Calculated properties

a-Mo<sub>0.42</sub>Cu<sub>0.36</sub>Al<sub>0.22</sub> by r2SCAN (remark: a learned potential made the glass; the alloy has partly unmixed; this method failed its lab check) -> total thermal conductivity (T = 100 K) 1.99 W/m-K, total thermal conductivity (T = 150 K) 2.81 W/m-K, total thermal conductivity (T = 200 K) 3.60 W/m-K, total thermal conductivity (T = 250 K) 4.38 W/m-K, total thermal conductivity (T = 400 K) 6.79 W/m-K, total thermal conductivity (T = 500 K) 8.44 W/m-K